Simulation summary

C10H14CuN2O6Se (P-1) by r2SCAN+rVV10 → closest H–O contact distance 0.98 Å, closest H–C contact distance 1.08 Å, closest N–C contact distance 1.33 Å, closest O–Se contact distance 1.68 Å, closest Cu–O contact distance 1.93 Å
potassium vanadium oxide (K3V5O14) (P31m) by DFT (r2SCAN) → closest V–O contact distance 1.60 Å, closest K–O contact distance 2.83 Å